Computed values

Task: estimate the rVV10 result for C14H8Se2 in P21/c (+1% biaxial strain in the (100) plane).
Answer: effective mass of electrons 2.11 m_0